Calculated properties

Formula  Symmetry  System  Theory  50% thermal conductivity accumulation frequency at 100 nm grain size [cm⁻¹]  90% thermal conductivity accumulation frequency at 100 nm grain size [cm⁻¹]
Ca2Pd3O8  R-3m  at 300 K  r²SCAN  108  275